At the derived from the RPA on the volume (on r2SCAN's orbitals) level, FeB-type hafnium monosilicide shows a density (RPA) of 10.17 g/cm^3. When HfSi (Pnma) is measured, the density is 10.27 g/cm³ (FeB type).